Calculated properties

Formula & Space group & Method & Result \\
\hline
KSn2Se4 & Cm & DFT (r2SCAN) & total spin moment 0.00 μB per formula unit \\
ScMn6Ga2Ge4 & P6/mmm & DFT (PBE) & total spin moment 10.75 μB per formula unit \\
MnFeSi4 & P4/mmm & DFT (r2SCAN) & total magnetization per formula unit 0.9 μB \\
Zr8Ge8Sb2AsTe5 & P1 & DFT (r2SCAN) & total spin moment 0.00 μB/formula unit \\